monoclinic Ti4TaNbMo6 [Cm, No. 8] by SOGGA -> cell volume V 376.2 Å³, number of formula units Z 2
tetragonal SrCu2O2 [I41/amd, No. 141] by HSE06 -> conventional cell volume (20 atoms) 296.0 Å³
orthorhombic CoNiSi4 [Pmmn, No. 59] by PBEsol -> conventional cell volume (Z = 2) 151.8 Å³
NbSe4 [P4/mcc] by r2SCAN -> cell volume V 228.2 Å³, number of formula units Z 2
orthorhombic Rb2Pd3Se4 [Fddd, No. 70] by PET-MAD-S 1.6 (machine-learned potential) -> unit cell volume (Z = 8) 1965 Å³
hexagonal WC [P-6m2] by r2SCAN -> conventional cell volume (Z = 1) 20.83 Å³
orthorhombic CsLuInF7 [Amm2, No. 38] by r2SCAN -> volume of the conventional unit cell (Z = 2) 327.1 Å³
orthorhombic Sn2BiSbSe5 [Cmc21, No. 36] by r2SCAN -> unit cell volume (Z = 4) 1096 Å³, volume per atom 30.43 Å³
CaWO4 [I41/a] by PBE -> unit-cell volume 325.5 Å³, number of atoms in the cell 24, volume per atom 13.56 Å³
ilmenite MgTiO3 by PET-OMat-S (machine-learned potential) -> cell volume V (hexagonal axes, Z = 6) 316.5 Å³
tetragonal ScInN2 [P4/mmm, No. 123] by PBE -> cell volume V 49.11 Å³, number of formula units Z 1
YRh2Pb [Fm-3m] by PBE -> cell volume V (Z = 4) 306.6 Å³, volume per atom 19.16 Å³